First-principles data

Calculations on ScCuZn11 in C2/m with DFT (r2SCAN) yield a formation energy per atom of -0.18 eV/atom.
With r2SCAN+rVV10, we obtain for (NH4)3CsGe4Br12 in R3 a volume per atom of 21.3 A^3/atom.
With HSE06 + spin-orbit coupling, we obtain for electrons as charge carriers in trigonal potassium pentavanadate in P31m a Seebeck coefficient α for a doping density of 1e+18/cm³ at 900 K of -776 μV/K, a Seebeck coefficient α for a doping density of 1e+19/cm³ at 900 K of -578 μV/K, a Seebeck coefficient α for a doping density of 1e+20/cm³ at 900 K of -380 μV/K and a Seebeck coefficient α for a doping density of 1e+21/cm³ at 900 K of -180 μV/K.
Calculations on orthorhombic CsRb2Cl3 (cesium rubidium chloride) in Immm with r2SCAN+rVV10 yield an average electron effective mass of 0.43 m0.